Computed values

At the r²SCAN level, La2MgNi2 (space group #71) shows a permittivity at 633 nm (ε1) of -3.4 and a permittivity at 633 nm (ε2) of 20.

According to optB88-vdW, HfZr3S6Se2 (space group P3m1) (remark: doubtful: it includes the strain energy of another functional's geometry) has a formation energy of -1.77 eV per atom.

According to r²SCAN, ZrCo2Ni (space group #63) has a states at the Fermi level of 0.67 per eV per atom.

At the r²SCAN level, ZnSn(BO3)2 (space group #148) (at 600 K) shows a lattice thermal conductivity within one 100 nm grain (a) of 4.4 W/(m K), a lattice thermal conductivity within one 100 nm grain (b) of 4.4 W/(m K) and a lattice thermal conductivity within one 100 nm grain (c) of 3.0 W/(m K).

According to r2SCAN+rVV10, non-crystalline HfSrON (32.6 at.% Hf, 4.4 at.% Sr, 49.8 at.% O and 13.2 at.% N) (remark: a learned potential made the glass) has a density of 9.107 g/cm³, a Young's modulus of 141.033 GPa, a mean coordination of the cations of 6.211, a mean bond length of 2.188 Å and a formation energy of -3.249 eV/atom.

According to r2SCAN+rVV10, NaTlPb2Se4 (space group P2/m) has a states at Fermi level with spin-orbit coupling of 0.32 per eV per atom.

At the PBEsol level, BaRhPO6 (space group #149) shows a lowest optical phonon at the zone centre (negative if imaginary) of 93.06 cm⁻¹.

At the r2SCAN+rVV10 with HSE06 band edges level, hexagonal CdS(10-10) with a PdTe2(0001) overlayer (remark: this method failed a lab check: a barrier's change between two metals on one substrate) shows an electron barrier of 0.897 eV and a hole barrier of 1.29 eV.

According to r2SCAN+rVV10, Sr4La2Sb3O2 (space group #139) has a unscreened plasma energy of free electrons of 2.04 eV, a least unscreened plasma energy over polarisations of 0.25 eV, a lowest plasmon of 0.92 eV, a width of clear window above plasmon of 0.72 eV, a sunlight absorbed by an opaque piece of 72 % and a daylight through a 10 nm film of 52 %.

At the HSE06 level, an interstitial H atom in calcite-type ScBO3 shows a transition level above valence band (+1/-1) of 4.37 eV and a transition level below conduction band (+1/-1) of 1.93 eV.

According to HSE06, an Ag vacancy defect in Ag2Cd3P10 (space group #160) (site 3a at 0 0 0) (remark: further charges may be stable) has a transition level above valence band (+1/-1) of 0.44 eV and a transition level below conduction band (+1/-1) of 1.09 eV.

According to r2SCAN with HSE06 band edges, O on F's site in SmOF (space group R-3m) (remark: 4f levels left out) has a transition level above valence band (0/-1) of 1.12 eV and a transition level below conduction band (0/-1) of 5.12 eV.

According to r2SCAN+rVV10, TaSe3(10-1) on a Ru(0001) substrate has a work of separation of 1.44 J/m², a shortest distance across of 2.37 Å and a contact potential of 0.12 eV.

According to r2SCAN+rVV10, La4AuTe3 (space group #65) (remark: the magnetic order is undecided) has a largest atomic moment of 0.05 μB, a magnetisation of 0.03 T and a size of the spin polarisation at Fermi level of 21 %.

According to r2SCAN with HSE06 band edges, Mg on the La site in La2(SeO3)3 (space group #62) (remark: further charges may be stable) has a unpaired electrons (charge +1) of 0.00, a unpaired electrons (charge 0) of 1 and a unpaired electrons (charge -1) of 0.00.

At the r²SCAN level, Mg7In2Ga2 (space group #12) shows a quadrupole coupling size (Ga) of 23.9 MHz and a highest NQR line (Ga) of 13.5 MHz.